Calculated properties

| Formula | Symmetry | Functional | z component of the instantaneous local moment in frontier-band DMFT [μ_B] |
|---|---|---|---|
| CrCs$_{4}$Se$_{4}$ | P4$_{2}$/nmc, tetragonal | r2SCAN+DMFT on the frontier bands at 600 K | 2 |